r²SCAN gives Ga<sub>2</sub>In<sub>2</sub>Ag<sub>7</sub> in C2/m an intraband plasma frequency of 5.94 eV, an RMS Fermi velocity of 9.90 ×10⁵ m/s, a resistivity–mean free path product (ρλ) of 14.3 ×10⁻¹⁶ Ω m², a smallest principal plasma frequency of 5.40 eV, a largest intraband plasma frequency of 6.72 eV and an electrical resistivity times electron mean free path (ρ·λ) for transport along the best axis of 11.6 ×10⁻¹⁶ Ω m².
r²SCAN predicts that Cu<sub>3</sub>Mn in I4/mmm has an intraband plasma frequency of 4.56 eV, an RMS Fermi velocity of 6.12 ×10⁵ m/s, a resistivity–mean free path product (ρλ) of 15.2 ×10⁻¹⁶ Ω m², a smallest principal plasma frequency of 2.74 eV, a largest intraband plasma frequency of 5.23 eV and an electrical resistivity times electron mean free path (ρ·λ) for transport along the best axis of 11.5 ×10⁻¹⁶ Ω m².
r2SCAN+rVV10 predicts that Ag<sub>4</sub>Sb<sub>3</sub>Te<sub>8</sub> in C2/m has an intraband plasma frequency of 3.38 eV, an RMS Fermi velocity of 5.66 ×10⁵ m/s, a resistivity–mean free path product (ρλ) of 26.3 ×10⁻¹⁶ Ω m², a smallest principal plasma frequency of 3.20 eV, a largest intraband plasma frequency of 3.50 eV and an electrical resistivity times electron mean free path (ρ·λ) for transport along the best axis of 24.8 ×10⁻¹⁶ Ω m².
r²SCAN gives PtMg<sub>3</sub>N in Pm-3m an intraband plasma frequency of 5.31 eV, an RMS Fermi velocity of 7.00 ×10⁵ m/s and a resistivity–mean free path product (ρλ) of 12.7 ×10⁻¹⁶ Ω m².
r²SCAN predicts that Mg6Pt5Ga in Immm has an intraband plasma frequency of 5.74 eV, an RMS Fermi velocity of 8.60 ×10⁵ m/s, a resistivity–mean free path product (ρλ) of 14.2 ×10⁻¹⁶ Ω m², a smallest principal plasma frequency of 4.66 eV, a largest intraband plasma frequency of 6.96 eV and an electrical resistivity times electron mean free path (ρ·λ) for transport along the best axis of 10.0 ×10⁻¹⁶ Ω m².
r²SCAN predicts that YbB<sub>2</sub>C in P4<sub>2</sub>/mbc has an intraband plasma frequency of 1.17 eV, an RMS Fermi velocity of 1.34 ×10⁵ m/s, a resistivity–mean free path product (ρλ) of 54.5 ×10⁻¹⁶ Ω m², a smallest principal plasma frequency of 0.94 eV, a largest intraband plasma frequency of 1.28 eV and an electrical resistivity times electron mean free path (ρ·λ) for transport along the best axis of 50.5 ×10⁻¹⁶ Ω m².
r²SCAN gives YRh4Sn in F-43m an intraband plasma frequency of 3.41 eV, an RMS Fermi velocity of 3.10 ×10⁵ m/s and a resistivity–mean free path product (ρλ) of 15.3 ×10⁻¹⁶ Ω m².
r²SCAN predicts that Ta6MoIr in I4/mmm has an intraband plasma frequency of 5.73 eV, an RMS Fermi velocity of 6.80 ×10⁵ m/s, a resistivity–mean free path product (ρλ) of 10.9 ×10⁻¹⁶ Ω m², a smallest principal plasma frequency of 4.39 eV, a largest intraband plasma frequency of 6.29 eV and an electrical resistivity times electron mean free path (ρ·λ) for transport along the best axis of 9.02 ×10⁻¹⁶ Ω m².
r2SCAN+U gives V<sub>3</sub>SrTl<sub>2</sub>F<sub>12</sub> in C2/m an intraband plasma frequency of 0.75 eV, an RMS Fermi velocity of 1.45 ×10⁵ m/s, a resistivity–mean free path product (ρλ) of 152 ×10⁻¹⁶ Ω m², a smallest principal plasma frequency of 0.03 eV, a largest intraband plasma frequency of 1.30 eV and an electrical resistivity times electron mean free path (ρ·λ) for transport along the best axis of 51.5 ×10⁻¹⁶ Ω m².
r²SCAN gives ZrY<sub>7</sub> in Fm-3m an intraband plasma frequency of 2.01 eV, an RMS Fermi velocity of 1.92 ×10⁵ m/s and a resistivity–mean free path product (ρλ) of 25.8 ×10⁻¹⁶ Ω m².
r²SCAN gives Ta<sub>3</sub>Mg<sub>5</sub>N<sub>8</sub> in R-3m an intraband plasma frequency of 3.31 eV, an RMS Fermi velocity of 5.31 ×10⁵ m/s, a resistivity–mean free path product (ρλ) of 24.2 ×10⁻¹⁶ Ω m², a smallest principal plasma frequency of 2.69 eV, a largest intraband plasma frequency of 3.59 eV and an electrical resistivity times electron mean free path (ρ·λ) for transport along the best axis of 21.5 ×10⁻¹⁶ Ω m².
r²SCAN gives Pd2AsO6 in P42/mnm an intraband plasma frequency of 2.50 eV, an RMS Fermi velocity of 3.77 ×10⁵ m/s, a resistivity–mean free path product (ρλ) of 31.2 ×10⁻¹⁶ Ω m², a smallest principal plasma frequency of 1.72 eV, a largest intraband plasma frequency of 2.81 eV and an electrical resistivity times electron mean free path (ρ·λ) for transport along the best axis of 25.3 ×10⁻¹⁶ Ω m².